Computed values

Formula; Symmetry; System; Theory; Remark; Result
β-NaFeO2-type GaLiSe₂; -; -; r²SCAN+rVV10; no self-trapped carrier was found; self-trapped hole (STH) binding energy 0.00 eV
LaAgGa2Al; I-4m2; -; DFT (r2SCAN); -; "rigidity modulus 52.7 GPa; elastic modulus 131 GPa; Poisson ratio (ν) 0.24; crystallographic density Dx 6.71 g/cm³; bulk modulus (K) 83.3 GPa; elastic anisotropy (universal index) 0.14"
Ta7Mo; Cmmm; -; r²SCAN+rVV10, for the best-conducting or the mean polarisation; above a zero of ε1 at 2.09 eV that is too damped to count; lowest plasmon resonance energy (max-conductivity or avg. polarization) 22.35 eV
Ni₂RuCo₃Sc₆; I4mm, No. 107; -; PBEsol+SOC; -; magnetic moment per atom 0.07 μB/atom
LuMg2MnH8; P-3m1; -; r²SCAN + spin-orbit coupling; -; "spin-orbit-induced spin splitting in the valence band 0.00 meV; coefficient α of the SOC-induced valence-band spin splitting 0.00 eV Å; spin-orbit-induced spin splitting in the conduction band 0.00 meV; conduction-band spin-splitting constant α 0.00 eV Å"
Sn₂UK₂S₆; C2/m, No. 12; -; r²SCAN+rVV10; -; "formation energy relative to the convex hull 70 meV atom⁻¹; energy of cohesion 4.15 eV per atom; crystallographic density Dx 3.99 g/cm³; formation energy per atom including spin-orbit coupling -1.140 eV per atom"
Rh₂GeAs; Pmc2₁, No. 26; -; DFT (r2SCAN); -; "free-carrier plasma energy without interband screening 3.61 eV; minimum unscreened ħω_p over polarizations 2.71 eV; lowest plasmon excitation energy 21.16 eV; solar absorptivity of the opaque material 50 %; daylight transmittance of a 10 nm film 20 %; bandwidth of hyperbolic dispersion 0.05 eV"
Bi₃Pd₄SrBa₂; P4̄m2, No. 115; -; r²SCAN+rVV10; -; "ε″ (interband, 3 eV) 9.7; ε″ (interband, 5 eV) 6.8"
CdMgEu; P6̄2m, No. 189; -; DFT (r2SCAN); -; "⟨V_Bader⟩(Eu) 24.8 Å³; ⟨V_Bader⟩(Mg) 13.7 Å³; ⟨V_Bader⟩(Cd) 46.0 Å³"
SnSi3O8; P-4; -; SevenNet-l3i5+D3(BJ) (machine-learned potential); doubtful: the cell is unstable against strain in DFT; "Hill shear modulus 11.96 GPa; Hill Young's modulus EH 30.55 GPa; C11 57.33 GPa; C12 -17.90 GPa; C13 20.10 GPa; C33 75.14 GPa"
Ga₄Mg₆Ba; P6̄m2, No. 187; -; DFT (r2SCAN); -; "⟨V_Bader⟩(Ba) 30.0 Å³; ⟨V_Bader⟩(Mg) 8.3 Å³; ⟨V_Bader⟩(Ga) 41.0 Å³"
TaS2; R-3m; -; r²SCAN+rVV10; -; "bandwidth of hyperbolic dispersion 0.44 eV; mean ε2 over 800–2500 nm (interband only, no Drude term) 4.7"
Ag₂Zr₃; I4/mmm, No. 139; -; DFT (r2SCAN); -; density of electronic states at εF 0.88 per eV per atom
PtMg₂La; Cmcm, No. 63; -; DFT (r2SCAN); -; "⟨V_Bader⟩(La) 26.1 Å³; ⟨V_Bader⟩(Mg) 12.2 Å³; ⟨V_Bader⟩(Pt) 43.3 Å³"
TiLi₂SiO₅; P4/nmm, No. 129; -; r²SCAN shifted to the HSE06 gap; -; "long-wavelength refractive index 1.80; electronic part of the relative permittivity (εel) 3.24; refractive index at 589 nm 1.83; static electronic birefringence 0.086; birefringence (λ = 589 nm) 0.090; Abbe coefficient 44"
AlPS₄; P222, No. 16; -; r²SCAN+rVV10; -; energy separation ΔE to the next valence band 0.69 eV
ordered Mg₀.₅Zn₀.₅Se; I4̄2d, No. 122; Zn-site vacancy, under the most favorable growth conditions for the defect; r²SCAN+rVV10 with HSE06 band edges; further charges may be stable; defect formation energy with EF halfway between the VBM and CBM 1.54 eV
Sb₃Tl/a-SiO₂; -; -; r²SCAN with HSE06 band edges; "a learned potential made the glass; doubtful"; ΦBp 5.304 eV
Ba2SrBi2; P4/mbm; -; r²SCAN+rVV10; -; calculated E_gap 0.00 eV
Al₄Zn₂Au₃Pd₃ (116); P4/mmm, No. 123; -; DFT (r2SCAN); -; vacuum work function 4.76 eV
CuY₄Se₃; I4/mmm, No. 139; -; DFT (r2SCAN); -; "Vzz at the Cu nucleus 2.61 ×10²¹ V/m²; EFG asymmetry parameter η at the Cu site 0.00; absolute value of eQV_zz/h at the copper nucleus 13.9 MHz; highest Cu NQR frequency 6.94 MHz"
Ge/AlAs₀.₄₃₇₅P₀.₄₃₇₅Sb₀.₁₂₅ heterostructure (substrate: Ge(110)); -; -; HSE06 + spin-orbit coupling; -; "hole barrier from Ge into AlAs₀.₄₃₇₅P₀.₄₃₇₅Sb₀.₁₂₅ 1.142 eV; calculated bandgap of Ge 0.716 eV; calculated bandgap of AlAs₀.₄₃₇₅P₀.₄₃₇₅Sb₀.₁₂₅ 1.731 eV"
ZrHfCN; Pmma, No. 51; -; DFT (PBEsol); -; "frequency of the lowest Γ-point optical mode (negative values denote imaginary frequencies) 146.4 cm-1; electron-phonon coupling strength λ 0.725; electron mean free path λ (300 K) 4.613 nm"
Cd₂Al₃ZnCa₃; P6̄2m, No. 189; -; SevenNet-0 (machine-learned potential); doubtful: it relaxed to a cell whose proportions differ from the given one's by over 8%; "C44 19.68 GPa; Poisson's ratio (Hill) 0.331; longitudinal acoustic velocity (polycrystalline average) 4.133 km/s; polycrystalline transverse sound velocity 2.079 km/s; elastic Debye temperature θD 243.4 K"